DFT results

r2SCAN run on Pb3Pt3GdCe2 in Amm2, orthorhombic finished: states at the Fermi level = 0.41 per eV per atom
HSE06 run on TaTiSi2 in Immm, orthorhombic finished: theoretical band gap = 0.0 eV